First-principles data

[r2SCAN+rVV10] BiAuO(SO₄) (Pbca): computed smallest direct band-gap energy E_g,dir = 2.87 eV
[DFT-HSE06] LiBi₂InO₆ (lithium bismuth indium oxide) (R3): computed smallest direct band-gap energy E_g,dir = 2.21 eV, computed E_g (with SOC) = 1.86 eV, computed minimum direct band gap with spin-orbit coupling = 2.17 eV